## SrP2 in #14, O(P), 4e site, x = 0.29, y = 0.63, z = 0.93, in the growth limit that most favours the defect
r2SCAN with HSE06 band edges results
remark: further charges may be stable
defect formation energy at mid-gap: 1.84 eV

## GeSiO4 in #17, neutral V(O) (next to 2 Si), 24-atom simulation cell, with respect to the elemental phases
SCAN+rVV10 results
formation enthalpy: 5.7 eV

## Cu2CoZr3 in #65
r2SCAN meta-GGA results
μ_Co: -1.58 μ_B
μ_Cu: 0.09 μ_B

## AuNd2P2O in #12
r2SCAN meta-GGA results
remark: 4f levels left out
theoretical E_gap: 0.0 eV

## AlTaO4 in I41md, interstitial H
r2SCAN with HSE06 band edges results
zero-phonon line (ZPL) for hole capture at q = 0: 3.65 eV
reorganization energy for hole capture by the q = 0 defect: 1.02 eV
mean phonon energy ħω for hole capture at q = 0: 81 meV
lower limit of the Huang-Rhys parameter for hole capture at q = 0: 12.5
crossing-point barrier for nonradiative multiphonon hole capture by the center in charge state 0: 1.70 eV
photoluminescence peak energy for radiative recombination of a valence-band hole with the defect in charge state 0: 2.63 eV

## TaMnIrAl in F-43m, at 300 K
r2SCAN meta-GGA results
heat-carrier mean free path (median): 110 nm
median group velocity vg of the heat carriers: 2.9 km/s
median τph (heat carriers): 36 ps

## GaHg2CuS4 in #82
r2SCAN meta-GGA results
enthalpy of formation: -0.5 eV/atom

## PdNi7Si8 in #2, T/K = 600
r2SCAN meta-GGA results
remark: metallic, and in good metals electrons carry most of the heat; the lattice part leaves out scattering by electrons, so may be too high
κ_lat (a axis): 3.4 W/m·K
κL along b: 3.4 W/m·K
κph ∥ c: 3.2 W/m·K

## Co2Pt2GeSi3 in #6, +5.4% [001]/[010] shear strain
optB88-vdW results
theoretical E_gap: 0.0 eV

## GaFeMn4 in #12
r2SCAN meta-GGA results
mass density: 7.16 g cm⁻³
formation energy ΔEcp relative to the most competing phases: 1 meV/atom
cohesive energy of the solid: 3.51 eV/atom
D(EF): 0.40 per eV per atom

## Ge2WSe7 in #5
r2SCAN+rVV10 results
magnetic moment: 0.0 μB/atom

## Sn3O4 in #14
HSE06, with r2SCAN's spin-orbit correction results
theoretical bandgap of the photodiode absorber: 2.48 eV

## AlSbSe3 in #36
r2SCAN+rVV10 shifted to the HSE06 gap results
refractive index n (λ → ∞): 2.99
optical permittivity ε_opt: 8.93
refractive index at a wavelength of 589 nm: 3.53
static electronic birefringence: 0.161
birefringence value (Δn) at λ = 589 nm: 0.291
direct absorption onset at α = 1 μm⁻¹: 2.20 eV

## Sr2As6O11 in #1, free holes
HSE06 with spin–orbit coupling results
(PF/τ)_max (300 K): 5.1 ×10¹⁰ W/(m K² s)
(PF/τ)_max (600 K): 7.7 ×10¹⁰ W/(m K² s)
(PF/τ)_max (900 K): 8.3 ×10¹⁰ W/(m K² s)

## NaTlS3 in Cm
r2SCAN+rVV10 results
me*: 0.41 m0

## Cd3BeTe4 in P-43m, interstitial Te
r2SCAN+rVV10 with HSE06 band edges results
zero-phonon line (ZPL) for hole capture at q = -2: 1.28 eV
reorganization energy for hole capture by the q = -2 defect: 0.23 eV
mean phonon energy ħω for hole capture at q = -2: 19 meV
crossing-point barrier for nonradiative multiphonon hole capture by the center in charge state -2: 1.18 eV
photoluminescence peak energy for radiative recombination of a valence-band hole with the defect in charge state -2: 1.05 eV
spectral width of the emission at room temperature (h⁺ capture, initial q = -2): 0.26 eV